Computed values

Fe2Zn3 (space group I4/mmm) / r2SCAN / mean interband ε2 from 800 to 2500 nm: 33
Sc4GaSe2S (space group P2/m) / r2SCAN / mean interband ε2 from 800 to 2500 nm: 17
CaMg2Sn2 (space group P4/nmm) / r2SCAN / mean interband ε2 from 800 to 2500 nm: 7.4
Mg2GeBi (space group R3m) / r2SCAN+rVV10 / mean interband ε2 from 800 to 2500 nm: 13
ordered BaGa1.5Al2.5 (space group Ibam) / r2SCAN / mean interband ε2 from 800 to 2500 nm: 29
Zr2Ag3In3 (space group Pmmm) / r2SCAN / mean interband ε2 from 800 to 2500 nm: 28
Sc4Pd15In (space group P4/mmm) / r2SCAN / mean interband ε2 from 800 to 2500 nm: 20
HfPtSi2 (space group Cmcm) / r2SCAN / mean interband ε2 from 800 to 2500 nm: 37
Sc5Ni4Ge4Si2 (space group Immm) / r2SCAN / mean interband ε2 from 800 to 2500 nm: 26
Ti6MoRu5 (space group Immm) / r2SCAN / mean interband ε2 from 800 to 2500 nm: 17
Cu5Au7Sn (space group Imm2) / r2SCAN / mean interband ε2 from 800 to 2500 nm: 57
BaSrSn2Bi (space group Imm2) / r2SCAN+rVV10 / mean interband ε2 from 800 to 2500 nm: 12
Sc4Rh2CuAg (space group R-3m) / r2SCAN / mean interband ε2 from 800 to 2500 nm: 24
La2Pd2SiP (space group P-6m2) / r2SCAN / mean interband ε2 from 800 to 2500 nm: 25
MoMnPt2 (space group P4/mmm) / r2SCAN / mean interband ε2 from 800 to 2500 nm: 52
Y6SbAs3Se2 (space group C2/m) / r2SCAN+rVV10 / mean interband ε2 from 800 to 2500 nm: 1.5